When the Sc-Zr-Ir-Ag compound ScZrIrAg (F-43m) is calculated with r²SCAN, the position of the reflectivity dip is 440 nm and the dip reflectance is 31 %.

We ran r²SCAN on the Mg-Pt-Ag compound Mg4Pt2Ag3 (C2/m) and found that its position of the reflectivity dip is 410 nm and its dip reflectance is 50 %.

We ran r²SCAN on the Co-Ni compound CoNi (P-6m2) and found that its position of the reflectivity dip is 660 nm and its dip reflectance is 65 %.

We ran r²SCAN on the Nb-In compound Nb3In (P4/mmm) and found that its position of the reflectivity dip is 420 nm and its dip reflectance is 52 %.

We ran r²SCAN on Ir2La2AsPO2 (P4mm) and found that its position of the reflectivity dip is 400 nm and its dip reflectance is 32 %.

We ran r²SCAN on CaY3Fe (Pm-3m) and found that its position of the reflectivity dip is 480 nm and its dip reflectance is 50 %.

We ran r²SCAN on the Sr-Au-Zn-Bi compound Sr2Au3Zn4Bi (P-4m2) and found that its position of the reflectivity dip is 580 nm and its dip reflectance is 59 %.

When the Sr-Au-Al compound SrAuAl (P4/nmm) is calculated with r²SCAN, the position of the reflectivity dip is 600 nm and the dip reflectance is 56 %.

We ran r2SCAN+U on NiFe(BO3)2 (R-3) and found that its position of the reflectivity dip is 580 nm and its dip reflectance is 9 %.

We ran r²SCAN on the Ba-Sr-In-Al compound Ba2Sr3InAl5 (P-6m2) and found that its position of the reflectivity dip is 480 nm and its dip reflectance is 45 %.

When V6AlP (Pm-3) is calculated with r²SCAN, the position of the reflectivity dip is 520 nm and the dip reflectance is 56 %.

We ran r²SCAN on the Sc-Ni-Al compound ScNi3Al2 (P6/mmm) and found that its position of the reflectivity dip is 410 nm and its dip reflectance is 39 %.

When Hf2FeCu (Fm-3m) is calculated with r²SCAN, the position of the reflectivity dip is 390 nm and the dip reflectance is 39 %.

When LaGaBi2 (P6/mmm) is calculated with r2SCAN+rVV10, the position of the reflectivity dip is 490 nm and the dip reflectance is 47 %.

We ran r²SCAN on the Ba-Pt-Cu-Zn compound Ba2PtCuZn6 (R-3m) and found that its position of the reflectivity dip is 440 nm and its dip reflectance is 43 %.

When Mg3Ir (P63cm) is calculated with r²SCAN, the position of the reflectivity dip is 420 nm and the dip reflectance is 54 %.

We ran r²SCAN on Mo2ThSi2C (P4/mmm) and found that its position of the reflectivity dip is 510 nm and its dip reflectance is 44 %.

We ran r²SCAN on the Ca-Mg-Zn-In compound Ca2MgZn4In3 (P-4m2) and found that its position of the reflectivity dip is 690 nm and its dip reflectance is 50 %.

When the Sc-Au-Ga compound ScAuGa (P-62m) is calculated with r²SCAN, the position of the reflectivity dip is 460 nm and the dip reflectance is 50 %.

When the Mg-Hf-Pt compound MgHfPt6 (P4/mmm) is calculated with r²SCAN, the position of the reflectivity dip is 700 nm and the dip reflectance is 52 %.

We ran r²SCAN on Ba2GdO4 (barium gadolinium oxide) (I4/mmm) and found that its position of the reflectivity dip is 490 nm and its dip reflectance is 3 %.

When Sc4Ni2Cu (R-3m) is calculated with r²SCAN, the position of the reflectivity dip is 550 nm and the dip reflectance is 38 %.

We ran r²SCAN on the Mg-Zr-Bi compound MgZr6Bi2 (P-62m) and found that its position of the reflectivity dip is 390 nm and its dip reflectance is 41 %.

When AuGe2Se2 (C2/m) is calculated with r2SCAN+rVV10, the position of the reflectivity dip is 460 nm and the dip reflectance is 40 %.